{"compound": "RbAg2AuS2", "space_group": "C2/m", "method": "r2SCAN+rVV10", "elastic constant (C46) [GPa]": -5.9}
{"compound": "Zr2(PO4)2(SO4)", "space_group": "Cc", "method": "r2SCAN meta-GGA", "elastic constant (C11) [GPa]": 174, "elastic constant (C12) [GPa]": 91.9, "elastic constant (C13) [GPa]": 68.2, "elastic constant (C22) [GPa]": 175, "elastic constant (C23) [GPa]": 67.8, "elastic constant (C33) [GPa]": 61.5}
{"compound": "Ti(N3)Cl3", "space_group": "P-1", "method": "r2SCAN+rVV10", "elastic constant (C11) [GPa]": 51.8, "elastic constant (C12) [GPa]": 6.6, "elastic constant (C13) [GPa]": 10.0, "elastic constant (C22) [GPa]": 17.4, "elastic constant (C23) [GPa]": 6.2, "elastic constant (C33) [GPa]": 20.9}
{"compound": "ScCu2Zn2Ga2", "space_group": "C2/m", "method": "r2SCAN meta-GGA", "elastic constant (C46) [GPa]": 6.6}